Computed values

| crystal | symmetry | method | remark | result | observed |
|---|---|---|---|---|---|
| FeAl (iron monoaluminide) | Cm, #8 | r2SCAN meta-GGA | - | hull distance 43 meV atom⁻¹; cohesive energy of the solid 4.33 eV per atom; total DOS at the Fermi energy 0.36 per eV per atom; bare Sommerfeld coefficient 1.70 mJ/(mol K²); theoretical density 5.32 g/cm^3 | FeAl (Pm-3m): density = 5.6 g/cm³ |
| HfZnGe | I4/mmm, #139 | r2SCAN meta-GGA | - | hull distance 0.0 meV atom⁻¹; cohesive energy of the solid 4.37 eV per atom; total DOS at the Fermi energy 0.33 per eV per atom; bare Sommerfeld coefficient 2.31 mJ/(mol K²); theoretical density 10.36 g/cm^3; energy of formation including the spin-orbit interaction -0.462 eV per atom | - |
| Tb2ErIn3Te6 | C2/m, #12 | r²SCAN+rVV10 | 4f levels left out | hull distance 20 meV atom⁻¹; total DOS at the Fermi energy 0.017 per eV per atom; bare Sommerfeld coefficient 0.5 mJ/(mol K²); theoretical density 6.68 g/cm^3; energy of formation including the spin-orbit interaction -1.119 eV per atom | - |
| Hf2TaPd | P4/mmm, #123 | r2SCAN meta-GGA | - | hull distance 56 meV atom⁻¹; cohesive energy of the solid 6.53 eV per atom; total DOS at the Fermi energy 0.67 per eV per atom; bare Sommerfeld coefficient 6.32 mJ/(mol K²); theoretical density 14.14 g/cm^3; energy of formation including the spin-orbit interaction -0.335 eV per atom | - |
| Rh7Pt5 | C2/m, #12 | r2SCAN meta-GGA | - | hull distance 3 meV atom⁻¹; cohesive energy of the solid 5.56 eV per atom; total DOS at the Fermi energy 1.53 per eV per atom; bare Sommerfeld coefficient 43.3 mJ/(mol K²); theoretical density 16.34 g/cm^3; energy of formation including the spin-orbit interaction -0.030 eV per atom | - |
| CaMn2Si2C | P4/mmm, #123 | r2SCAN meta-GGA | - | hull distance 139 meV atom⁻¹; cohesive energy of the solid 4.52 eV per atom; total DOS at the Fermi energy 0.44 per eV per atom; bare Sommerfeld coefficient 6.18 mJ/(mol K²); theoretical density 4.21 g/cm^3 | - |
| ScHf5P6 | C2/m, #12 | r2SCAN meta-GGA | - | hull distance 47 meV atom⁻¹; cohesive energy of the solid 6.12 eV per atom; total DOS at the Fermi energy 0.37 per eV per atom; bare Sommerfeld coefficient 10.6 mJ/(mol K²); theoretical density 8.67 g/cm^3; energy of formation including the spin-orbit interaction -1.435 eV per atom | - |
| MnFe3N4 | I-42m | r2SCAN meta-GGA | - | hull distance 44 meV atom⁻¹; cohesive energy of the solid 4.76 eV per atom; total DOS at the Fermi energy 0.33 per eV per atom; bare Sommerfeld coefficient 6.16 mJ/(mol K²); theoretical density 5.32 g/cm^3 | - |
| Y3Cu2Al | P4/mmm, #123 | r2SCAN meta-GGA | - | hull distance 31 meV atom⁻¹; cohesive energy of the solid 4.25 eV per atom; total DOS at the Fermi energy 0.61 per eV per atom; bare Sommerfeld coefficient 8.64 mJ/(mol K²); theoretical density 5.37 g/cm^3 | - |
| CaIrZnIn | Cmc2_1, #36 | r2SCAN meta-GGA | - | hull distance 64 meV atom⁻¹; cohesive energy of the solid 3.72 eV per atom; total DOS at the Fermi energy 0.55 per eV per atom; bare Sommerfeld coefficient 5.16 mJ/(mol K²); theoretical density 8.31 g/cm^3; energy of formation including the spin-orbit interaction -0.436 eV per atom | - |
| Sc2PTe | R-3m | r2SCAN meta-GGA | - | hull distance 36 meV atom⁻¹; cohesive energy of the solid 5.01 eV per atom; total DOS at the Fermi energy 0.45 per eV per atom; bare Sommerfeld coefficient 4.20 mJ/(mol K²); theoretical density 4.71 g/cm^3; energy of formation including the spin-orbit interaction -1.575 eV per atom | - |
| WFe5Pt6 | Cmmm, #65 | r2SCAN meta-GGA | - | hull distance 27 meV atom⁻¹; cohesive energy of the solid 5.75 eV per atom; total DOS at the Fermi energy 0.54 per eV per atom; bare Sommerfeld coefficient 15.2 mJ/(mol K²); theoretical density 16.01 g/cm^3; energy of formation including the spin-orbit interaction -0.288 eV per atom | - |
| SrPdAg4 | F-43m, #216 | r2SCAN meta-GGA | - | hull distance 101 meV atom⁻¹; cohesive energy of the solid 3.07 eV per atom; total DOS at the Fermi energy 0.24 per eV per atom; bare Sommerfeld coefficient 3.42 mJ/(mol K²); theoretical density 8.62 g/cm^3 | - |
| La3Ga2Al9 | Immm, #71 | r2SCAN meta-GGA | - | hull distance 48 meV atom⁻¹; cohesive energy of the solid 3.98 eV per atom; total DOS at the Fermi energy 0.27 per eV per atom; bare Sommerfeld coefficient 8.8 mJ/(mol K²); theoretical density 4.52 g/cm^3 | - |
| La12Co5In | Immm, #71 | r2SCAN meta-GGA | - | hull distance 32 meV atom⁻¹; cohesive energy of the solid 4.17 eV per atom; total DOS at the Fermi energy 0.65 per eV per atom; bare Sommerfeld coefficient 27.5 mJ/(mol K²); theoretical density 6.70 g/cm^3 | - |
| Pd8Bi | I4/mmm, #139 | r2SCAN meta-GGA | - | hull distance 4 meV atom⁻¹; cohesive energy of the solid 4.03 eV per atom; total DOS at the Fermi energy 1.02 per eV per atom; bare Sommerfeld coefficient 21.60 mJ/(mol K²); theoretical density 12.35 g/cm^3; energy of formation including the spin-orbit interaction -0.103 eV per atom | - |